DFT results

Ba2Cu6PdPt in R-3m | r²SCAN | volume: 20.1 Å³/atom
LaSe5Sr4 in I4/mmm | r2SCAN+rVV10 | bulk modulus: 52 GPa
BaFeO8S2 in P-1 | r2SCAN+U | bulk over shear modulus: 1.41 | longitudinal sound speed: 4.55 km/s | transverse sound speed: 2.74 km/s | mean sound speed: 3.03 km/s | Debye temperature: 378 K | minimum lattice thermal conductivity: 0.98 W/(m K)
N4Ra4V in P-1 | r2SCAN+rVV10 | field gradient Vzz (V): -1.52 ×10²¹ V/m² | field gradient's asymmetry (V): 0.38 | quadrupole coupling size (V): 1.91 MHz | highest NQR line (V): 0.404 MHz
KCrSn2Br8 in P-1 | r2SCAN+U+rVV10 | quadrupole coupling size (Cr): 9.09 MHz | highest NQR line (Cr): 4.56 MHz | field gradient Vzz (Sn): -7.29 ×10²¹ V/m² | field gradient's asymmetry (Sn): 0.27
MgO, complex formed by a N dopant on an O site and a Na dopant on a Mg site (N_O–Na_Mg) | PBE0 | transition level above valence band (+3/0): 1.18 eV | transition level above valence band (0/-1): 2.00 eV | transition level above valence band (-1/-2): 3.90 eV
rhombohedral Bi(01-15)/tetragonal Pb2ZrTiO6(110) [perovskite (100)] | r2SCAN+rVV10 | shortest distance across: 3.08 Å | interface dipole: 0.01 eV
NdSe4TbTl2 in P2/m | HSE (remark: 4f levels left out) | calculated least direct gap: 1.74 eV | calculated band gap with spin-orbit coupling: 1.55 eV | calculated least direct gap with spin-orbit coupling: 1.70 eV